| Compound | Symmetry | Case | Theory | Remark | Result |
|---|---|---|---|---|---|
| NaInGa2Cl8 | P-3 | - | r2SCAN+rVV10 | - | Cl 3p electron count per atom (filled states) 5.4; occupied Cl 3p band center relative to the valence band maximum -1.64 eV |
| Pt4Zn3Al | I4/mmm | (114) surface, top layer Pt4Zn3Al, then Pt4Zn3Al | DFT-r2SCAN | - | surface formation energy 1.40 J m⁻² |
| amorphous La56Al44 oxide | - | - | r2SCAN+rVV10 | a learned potential made the glass | density 5.133 g/cm^3; Young's modulus E 86.715 GPa; average number of nearest neighbors per cation 5.596; mean bond length ⟨d⟩ 2.254 Å; formation energy per atom (E_form) -3.515 eV/atom |
| MgMnPt2 | I4/mmm | - | DFT-r2SCAN | - | density of electronic states at εF 0.19 per eV per atom |
| SrPtO3 | Imma | ε_biax = +1% in the (100) plane | MACE-MPA-0 (machine-learned potential) | - | lowest optical-branch frequency at the BZ center (negative for an imaginary mode) 54.49 cm⁻¹ |
| NiCuSn4 | P4/mmm | applied [110]–[001] shear of +1.2% | DFT-PBEsol | - | lowest optical-branch frequency at the BZ center (negative for an imaginary mode) 61.15 cm⁻¹ |
| V8Al4C3N | P-3m1 | - | DFT-r2SCAN | metallic, and in good metals electrons carry most of the heat | bulk-to-shear modulus ratio 1.36; longitudinal sound velocity vL 8.62 km/s; shear wave velocity 5.25 km/s; Debye velocity 5.80 km/s; Debye temperature 760 K; glass limit of κ_lat 2.1 W/(m K) |
| Nb8Ni3Ru | C2/m | ε_biax = -1% in the (001) plane | DFT-r2SCAN | - | mean density of states in a window of roughly ±0.4 eV centred on EF 0.947 states/eV per atom; ΔE vs. the undeformed cell 2.579 meV per atom; mean biaxial stress (tension positive) -2.487 GPa |